Computed values

Pm-3n V3Sn (110) on Cmc21 BaMgF4 (010); r2SCAN+rVV10; shortest nearest-neighbour distance across the interface 1.97 Å; interfacial dipole 1.36 eV
Im-3m Ta(110) on P4/nmm PbClF(001); r2SCAN+rVV10; shortest nearest-neighbour distance across the interface 2.51 Å; interfacial dipole 0.59 eV
Pbam Y4C5 (100) on Fm-3m CaS (100); r2SCAN+rVV10; shortest nearest-neighbour distance across the interface 2.61 Å; interfacial dipole 1.26 eV
Fm-3m Cu (110) on P-3m1 SrZn2P2 (0001); r2SCAN+rVV10; shortest nearest-neighbour distance across the interface 2.31 Å; interfacial dipole 0.38 eV
Pnma NiGe(011) on I4/mmm Li2CN2(101); r2SCAN+rVV10; shortest nearest-neighbour distance across the interface 2.10 Å; interfacial dipole 2.09 eV
R-3m Bi (0001) on Fm-3m HgF2 (111); r2SCAN+rVV10; shortest nearest-neighbour distance across the interface 2.53 Å; interfacial dipole -2.04 eV
Cmcm Pd3S (110) on Pnma PrScO3 (100); r2SCAN+rVV10; shortest nearest-neighbour distance across the interface 2.05 Å; interfacial dipole 0.61 eV
Fm-3m Pt(110) on Fm-3m HgF2(110); r2SCAN+rVV10; shortest nearest-neighbour distance across the interface 2.15 Å; interfacial dipole -0.395 eV